Simulation summary

formula & space group & case & method & remark & result \\
\hline
α-aluminum(III) oxide & - & Zn-Ti pair (Zn_Al–Ti_Al) & DFT-r2SCAN & - & ε(2+/+) − Ev -0.20 eV; ε(+/0) − Ev 0.20 eV; ε(0/−) − Ev 4.16 eV; ε(−/2−) − Ev 6.12 eV \\
Mg4HgS5 & R3m, No. 160 & Mg vacancy (V_Mg), Wyckoff position 3a (0, 0, 0) & r2SCAN with HSE06 band edges & - & ε(−/2−) − Ev 1.17 eV; Ec − ε(−/2−) 1.11 eV \\
wurtzite aluminium nitride & - & vacancy-Ge pair (V_N–Ge_Al) & PBE0 & Ge_Al–v_N(+4) may not be converged; at or just beyond a band edge in HSE06 & ε(4+/3+) − Ev 0.30 eV; Ec − ε(4+/3+) 6.02 eV \\
RbDyO2 & R-3m & interstitial H & DD-RSH-CAM & 4f levels left out & ε(+/−) − Ev 4.85 eV; Ec − ε(+/−) 1.85 eV \\
BaSr2AlO4F & I4/mcm, No. 140 & Sr vacancy (V_Sr) & DD-RSH-CAM & - & ε(2+/+) − Ev 1.00 eV; Ec − ε(2+/+) 6.86 eV; ε(+/−) − Ev 1.15 eV; Ec − ε(+/−) 6.71 eV; ε(−/2−) − Ev 2.41 eV; Ec − ε(−/2−) 5.45 eV \\
Ba2B4Se13 & P21/c, No. 14 & Br replacing Se (Br_Se), on the 4e position, fractional coordinates 0.46, 0.23, 0.94 & r2SCAN with HSE06 band edges & - & ε(+/0) − Ev 0.78 eV; Ec − ε(+/0) 1.47 eV; ε(0/−) − Ev 0.91 eV; Ec − ε(0/−) 1.34 eV \\
a-O63.64Zr18.18Al18.18 & - & Zr-on-Al antisite defect (Zr_Al), average over sites & DFT-HSE06 & this method failed its lab check; a learned potential made the glass & ε(+/0) − Ev 4.45 eV; Ec − ε(+/0) 0.82 eV; ε(0/−) − Ev 4.31 eV; Ec − ε(0/−) 0.96 eV; ε(+/−) − Ev 4.38 eV; Ec − ε(+/−) 0.89 eV \\
Bi(HSeO3)(SeO3) & Cc, No. 9 & O vacancy (V_O), Wyckoff position 4a (0.22, 0.33, 0.62) & r2SCAN+rVV10 with HSE06 band edges & further charges may be stable & ε(2+/+) − Ev 1.48 eV; Ec − ε(2+/+) 3.40 eV; ε(+/0) − Ev 2.00 eV; Ec − ε(+/0) 2.88 eV \\
AgBi4F13 & I-4, No. 82 & Zr replacing Bi (Zr_Bi) & DFT-HSE06 & - & ε(+/−) − Ev 4.28 eV; Ec − ε(+/−) 1.38 eV \\
HgCdSeS & R3m, No. 160 & Li replacing Hg (Li_Hg) & r2SCAN+rVV10 with HSE06 band edges & - & ε(0/−) − Ev 0.03 eV; Ec − ε(0/−) 0.66 eV \\
SbSiTe3 & R-3, No. 148 & O replacing Te (O_Te) & r2SCAN+rVV10 with HSE06 band edges & - & ε(0/−) − Ev 0.68 eV; Ec − ε(0/−) 0.24 eV \\
AlV3O9 & C2/c, No. 15 & Si replacing vanadium (Si_V), on the 4e position, fractional coordinates 0, 0.49, 0.25 & DFT-HSE06 & further charges may be stable & ε(0/−) − Ev 1.42 eV; Ec − ε(0/−) 2.48 eV \\
a-O57.14Al28.57Mg14.29 & - & Cu interstitial defect (Cu_i), average over sites & DFT-HSE06 & this method failed its lab check; a learned potential made the glass; often metastable & ε(3+/2+) − Ev -0.14 eV; Ec − ε(3+/2+) 5.32 eV \\
Y4Si2O7S3 & I41/amd & O vacancy, site 32i at 0.12 0.11 0.04 & DFT-HSE06 & further charges may be stable & ε(2+/0) − Ev 1.68 eV; Ec − ε(2+/0) 1.85 eV \\
MgZn2(AsO4)2 & P21/c, No. 14 & F replacing O (F_O), on the 4e position, fractional coordinates 0.28, 0.64, 0.46 & r2SCAN with HSE06 band edges & - & ε(+/−) − Ev 3.49 eV; Ec − ε(+/−) 1.40 eV \\
leiteite zinc metaarsenite & - & Zn vacancy (V_Zn) & r2SCAN+rVV10 with HSE06 band edges & - & ε(−/2−) − Ev 2.12 eV; Ec − ε(−/2−) 2.72 eV \\
ZB gallium monoarsenide & - & vacancy-As pair (V_Ga–As_Ga) & DFT-HSE06 & As_Ga–v_Ga can rearrange into a lower defect & ε(0/−) − Ev 0.28 eV; Ec − ε(0/−) 1.07 eV; ε(−/2−) − Ev 1.27 eV; Ec − ε(−/2−) 0.08 eV \\
In$_{0.1429}$Ga$_{0.1429}$Zn$_{0.1429}$O$_{0.5714}$ glass & - & In-site Sn, mean across sites & DFT-r2SCAN & the same calculation in HSE06 failed its lab check; a learned potential made the glass & ε(+/−) − Ev 2.17 eV \\
diamminemagnesium chloride & C2/m, No. 12 & Cl vacancy (V_Cl) & DFT-HSE06 & The perfect crystal gains by a distortion that a defect or a carrier set off in another calculation, so it is probably unstable at 0 K, and these numbers are for the undistorted form & ε(+/0) − Ev 4.85 eV; Ec − ε(+/0) 1.52 eV; ε(0/−) − Ev 5.50 eV; Ec − ε(0/−) 0.87 eV \\
La3CuSiS7 & P63, No. 173 & Zr replacing La (Zr_La) & DD-RSH-CAM & further charges may be stable & ε(+/0) − Ev 2.27 eV; Ec − ε(+/0) 0.78 eV \\
Zn2SeS & R3m, No. 160 & S vacancy (V_S) & DD-RSH-CAM & further charges may be stable & ε(2+/0) − Ev 1.68 eV; Ec − ε(2+/0) 1.55 eV; ε(0/2−) − Ev 2.87 eV; Ec − ε(0/2−) 0.36 eV \\
HfZrO4 & Pc & F on O's site next to W on Hf's site, an ordered alloy & DFT-HSE06 & some electrons of F_O–W_Hf(-2) may be the host's own & ε(−/2−) − Ev 4.90 eV; Ec − ε(−/2−) 0.68 eV \\
MgHgS2 & P3m1, No. 156 & Al replacing Mg (Al_Mg) & DFT-HSE06 & - & ε(+/0) − Ev 1.71 eV; Ec − ε(+/0) 0.02 eV \\
Zn3TeS2 & Cc & Te vacancy & DD-RSH-CAM & - & ε(2+/0) − Ev 1.54 eV; Ec − ε(2+/0) 1.55 eV \\